Calculated properties

Crystal & Space group & System & Functional & Remark & Highest phonon wavenumber at q = 0 (without LO–TO splitting) [cm-1] \\
\hline
tungsten sulfide tetrachloride (WSCl$_4$) & #2 & at 1.5 GPa & HSE06+D3(BJ) & without LO-TO splitting & 596 \\
iron gallium iridium oxide (FeGaIrO$_6$) & #163 & - & r2SCAN+U & without LO-TO splitting & 725 \\
Ti$_2$Rh intermetallic & #139 & +0.5% biaxial strain in the (100) plane & r²SCAN & without LO-TO splitting & 348 \\
CNH$_6$F & #160 & - & r2SCAN+D3(BJ) & without LO-TO splitting & 3136 \\
full-Heusler MnCo$_2$Ge & - & - & PET-OMat-S (machine-learned potential) & without LO-TO splitting & 265 \\
aluminum niobium oxide (Al$_3$NbO$_7$) & #63 & - & SevenNet-l3i5 (machine-learned potential) & without LO-TO splitting & 1038 \\
TaMoSe2Te2 & P3m1 & +1.6% biaxial strain in the (0001) plane & rVV10 & without LO-TO splitting & 284 \\
bismuth selenide (Bi$_4$Se$_3$) & #166 & - & GGA-PBEsol & without LO-TO splitting & 160 \\
silver gold bismuth oxide (AgAu$_3$Bi$_4$O$_8$) & #166 & - & MACE-MPA-0 (machine-learned potential) & without LO-TO splitting & 500 \\
InAuI2 & C2/m & - & PBEsol+D3(BJ) & without LO-TO splitting & 192 \\
potassium thallium sulfide (KTlS) & #11 & - & revPBE0 & without LO-TO splitting & 200 \\
monoclinic CdCu$_2$GeSSe$_3$ & Cm & at p = 4 GPa & PET-MAD-S 1.6 (machine-learned potential) & without LO-TO splitting & 357 \\
NaMgSb & F-43m & - & MACE-MPA-0 (machine-learned potential) & without LO-TO splitting & 203 \\
RbTh$_2$(PO$_4$)$_3$ & #15 & - & r²SCAN & has imaginary modes; without LO-TO splitting & 1142 \\
Hg$_3$Zn$_2$Se$_2$Te$_3$ & #44 & - & PET-OMat-S (machine-learned potential) & without LO-TO splitting & 182 \\
KCu3O2(AsO4)2 & C2/m & - & r²SCAN & has imaginary modes; without LO-TO splitting & 862 \\
titanium zinc nitride (Ti$_2$ZnN) & #194 & +2% biaxial strain in the (0001) plane, other dimensions held & GGA-PBEsol & without LO-TO splitting & 599 \\
calcium tin nitride (Ca$_9$Sn$_3$N$_2$) & #164 & - & r²SCAN & without LO-TO splitting & 429 \\
InP$_3$Sb$_4$ & #8 & on the lattice of InB3Sb4 & PET-OMat-S (machine-learned potential) & without LO-TO splitting & 426 \\
strontium palladium fluoride (SrPdF$_4$) & #140 & - & r²SCAN & without LO-TO splitting & 510 \\
HfSn$_3$SSe$_7$ & #156 & -2.4% biaxial strain in the (0001) plane & r2SCAN+D3(BJ) & without LO-TO splitting & 337 \\
AgGa$_3$As$_2$Te$_2$ & #115 & - & PET-OMAD-S (machine-learned potential) & without LO-TO splitting & 248 \\
C$_8$H$_6$Te$_2$ & #14 & - & r2SCAN+D4 & without LO-TO splitting & 3218 \\
Ga$_2$AlBP$_4$ & #111 & - & GFN1-xTB (tight binding) & without LO-TO splitting & 461 \\